DFT results

With HSE06 hybrid DFT, we obtain for GaHfF5 (C2/c) a high-frequency dielectric constant of 2.45, an optical index n of 1.56, a Δn of 0.030, an optical reflectivity at photon energies below E_g of 0.048 and a high-frequency polarizability α_∞ of 9.46 Å³ per formula unit.